I41/amd MoB(001) on I-4 ZnIn2Te4(100) by r2SCAN+rVV10 => shortest interfacial contact distance 2.12 angstrom, interface dipole barrier -0.376 eV
CaY2Rh2 (space group P4/mbm) by DFT (r2SCAN) => CIELAB lightness L* 76, color coordinate a* 4, CIELAB yellow-blue coordinate b* -1, CIELAB chroma C* 4
Rb2PtCl6 (space group Fm-3m), electrons as charge carriers by HSE06 + SOC => S at carrier concentration 1e+18 cm⁻³ and T = 600 K -630 uV/K, S at carrier concentration 1e+19 cm⁻³ and T = 600 K -433 uV/K, S at carrier concentration 1e+20 cm⁻³ and T = 600 K -240 uV/K, S at carrier concentration 1e+21 cm⁻³ and T = 600 K -82 uV/K
MgSeO3 (space group Pnma), Cu_Mg center by hybrid DFT (HSE06) => (0/-) thermodynamic transition level above the valence band edge 2.84 eV, (0/-) thermodynamic transition level below the conduction band edge 2.78 eV
Zr2WO4(PO4)2 (space group Pbcn), interstitial Zr, in the growth that favours it most by r2SCAN with HSE06 band edges (remark: further charges may be stable) => formation energy with the Fermi level at midgap 2.41 eV
ordered PdAl0.5In1.5 (space group Pn-3m) by TPSS => average DOS within approximately ±0.4 eV of the Fermi level 0.396 states/eV per atom
LaNiZnSn2 (space group P4/nmm) by DFT (r2SCAN) => ħΩ_p 4.1 eV, v_F,rms 0.62 ×10⁶ m/s, ħω_ln 9.1 meV, coupling-weighted RMS phonon energy 13 meV, electron-phonon coupling constant λ times mean square phonon energy 57 meV², energy below which phonons contribute 50% of the EPC constant λ 11 meV
C9H5N (space group P-1), +1.5% isotropic strain within the (010) plane by rVV10 (remark: doubtful: the cell may not be fully relaxed) => hole effective mass m_h* harmonically averaged over directions 3.040 m0
Zr8CoNi2 (space group I4/mmm) by DFT (r2SCAN) => Bader partial charge averaged over Zr sites 0.63 e, Bader partial charge averaged over Co sites -1.98 e, Bader partial charge averaged over Ni sites -1.40 e
BaCaZn3 (space group Cmcm) by DFT (r2SCAN) => shear modulus μ 8.4 GPa, modulus of elasticity 23.2 GPa, transverse contraction ratio 0.38, mass density 4.50 g/cm³, B 30.9 GPa, universal elastic anisotropy (A_U) 0.73
ordered Zr1.5Ti0.5Pd (space group P4mm) by DFT (r2SCAN) => elastic stiffness constant C11 209 GPa, elastic stiffness constant C12 84.8 GPa, elastic stiffness constant C13 116 GPa, elastic stiffness constant C33 155 GPa, elastic stiffness constant C44 65.4 GPa, elastic stiffness constant C66 46.1 GPa
Tl2BeSnSe4 (space group I-4) by r2SCAN+rVV10 shifted to the HSE06 gap => n(0) 2.88, electronic dielectric constant 8.28, n at 589 nm 3.34, zero-frequency electronic birefringence Δn(0) 0.359, birefringence value (Δn) at λ = 589 nm 0.500, direct absorption edge (α = 1 μm⁻¹) 2.50 eV
Cs4SrMg3F12 (space group R-3m) by DFT (r2SCAN) => d_NN(Mg–F) 1.95 angstrom, d_NN(Sr–F) 2.40 angstrom, d_NN(Cs–F) 3.09 angstrom
(001)-oriented Zr2PtGe2 surface (space group C2/m), 17.4-Å-thick slab by SOGGA (remark: doubtful: it includes the strain energy of another functional's geometry) => surface energy γ 2.0 J m⁻²
Ca2Ni2Ga3 (space group C2/m) by DFT (r2SCAN) => bandwidth of hyperbolic dispersion 0.00 eV, mean ε2 over 800–2500 nm (interband only, no Drude term) 29
AgCuHgSiSe4 (space group I-4) by PET-OMAD-S (machine-learned potential) => VRH shear modulus G 19.67 GPa, Young's modulus (Voigt–Reuss–Hill average) 53.30 GPa, elastic tensor component C11 79.43 GPa, elastic tensor component C12 55.81 GPa, elastic tensor component C13 52.06 GPa, elastic tensor component C33 73.46 GPa
1T-ZrS2 (space group P-3m1), P on S's site, in the growth that favours it most by r2SCAN+rVV10 with HSE06 band edges => defect formation energy at the valence band maximum (q = +3) -0.52 eV, defect formation energy at the valence band maximum (q = +2) 1.10 eV, defect formation energy at the valence band maximum (q = +1) 1.59 eV, defect formation energy at the valence band maximum (q = 0) 2.00 eV, defect formation energy at the valence band maximum (q = -1) 2.53 eV
Ba2Pt3O8 (space group R-3m) by DFT (r2SCAN) => K_0 118 GPa
Rb2GeOSeS (space group C2/m) by r2SCAN+rVV10 => energy above hull (E_hull) 25 meV atom⁻¹, atomization energy per atom 3.77 eV per atom, mass density 3.56 g/cm³
ordered W0.25Mo0.75Se0.5S1.5 (space group P3m1) by r2SCAN+rVV10 shifted to the HSE06 gap => calculated onset–gap separation (E_onset − E_gap) 0.78 eV, direct absorption edge (α = 10 μm⁻¹) 2.14 eV, ideal solar cell efficiency for a 0.5 μm thick absorber with direct absorption only 13.5 %
chalcopyrite ZnSiN2, temperature: 300 by DFT (r2SCAN) => phonon thermal conductivity κ_ph in the direction where it is highest, from the Boltzmann equation with r2SCAN at room temperature 57.72 W/m-K, isotopically pure average lattice thermal conductivity at room temperature (r2SCAN, BTE) 56.67 W/m-K, 4-phonon to total scattering rate ratio for heat-carrying modes (phonon BTE, r2SCAN, 300 K) 3.7 %, phonon mean-free-path at a normalised accumulated thermal conductivity of 0.5 at room temperature (Peierls–Boltzmann equation, r²SCAN) 632.8 nm, κ_lat along the a axis at room temperature from the phonon Boltzmann equation in r2SCAN 52.35 W/m-K, κ_ph(300 K) parallel to b from the Peierls–Boltzmann equation at the r²SCAN level 52.35 W/m-K
ordered HgS0.25Se0.25Te0.5 (space group P-42m) by Stillinger-Weber (force field) => lowest optical phonon frequency at Γ (imaginary shown as negative) 53.61 cm⁻¹
Zr2TiGeO8 (space group C2/m), neutral Zr vacancy, 36-atom cell by r2SCAN+rVV10 => net spin magnetization integrated over the cell 4 μB, largest single-site spin moment (m_max) 0.612 μB
AgHg2GaS4 (space group I-42m) by DFT-LDA (remark: without LO-TO splitting) => highest-frequency Γ mode without LO–TO splitting 340 cm⁻¹